r²SCAN+U+rVV10 run on Mn(OH)Cl in Pnma, orthorhombic finished: mass-specific isochoric heat capacity at 298 K = 0.688 J g⁻¹ K⁻¹
r2SCAN meta-GGA run on Pd4PtCu3 in Immm, orthorhombic finished: 400–700 nm absorption cross section per volume of a sphere in water in the small-particle limit = 18 μm²/μm³, 700–1350 nm absorption cross section per volume of a sphere in water in the small-particle limit = 3.4 μm²/μm³
r²SCAN+U run on CaLaCrWO6 in Pc finished: principal EFG component V_zz at the W site = -19.6 ×10²¹ V/m², EFG asymmetry parameter η at the W site = 0.28
r2SCAN meta-GGA run on TiPd6Al in P4/mmm (remark: metallic, and in good metals electrons carry most of the heat) finished: bulk/shear modulus ratio = 2.59, longitudinal elastic wave velocity (v_l) = 5.32 km s⁻¹, transverse sound velocity = 2.69 km s⁻¹, mean sound speed = 3.01 km s⁻¹, Debye characteristic temperature = 367 K, minimal lattice thermal conductivity (k_min) = 0.99 W/m-K
r²SCAN+rVV10 run on CsPmTiSe4 in P21/m, monoclinic (remark: 4f levels left out) finished: calculated energy gap = 2.0 eV
r2SCAN meta-GGA run on Sc2Ru3Sn in Cmmm, orthorhombic finished: principal EFG component V_zz at the Sc site = -0.16 ×10²¹ V/m², EFG asymmetry parameter η at the Sc site = 0.15, size of the Sc NMR quadrupolar coupling C_Q = 0.867 MHz, highest pure quadrupole resonance frequency of scandium = 0.185 MHz, principal EFG component V_zz at the Sn site = 7.98 ×10²¹ V/m², EFG asymmetry parameter η at the Sn site = 0.30
r²SCAN+rVV10 run on tetragonal TiH2 (101) covered by orthorhombic Pd7Se4 (110) finished: closest atomic contact across the interface = 1.74 Å
r2SCAN meta-GGA run on Hf2ZrNiPd3As4 in Pm, monoclinic finished: mean Bader atomic volume of hafnium = 13.8 Å³, mean Bader atomic volume of zirconium = 13.7 Å³, mean Bader atomic volume of nickel = 13.0 Å³, mean Bader atomic volume of palladium = 18.0 Å³, mean Bader atomic volume of arsenic = 20.9 Å³